Calculated properties

compound	symmetry	method	conduction-band deformation potential [eV]
ordered InSe₀.₇₅S₀.₂₅	P6₃mc	strained cells' levels (r2SCAN, without spin-orbit coupling)	3.7
monoclinic In₂Ge₂O₇	-	strained cells' levels (r2SCAN, without spin-orbit coupling)	7.2
Zn5In2Te8	I-4m2	strained cells' levels (r2SCAN, without spin-orbit coupling)	3.1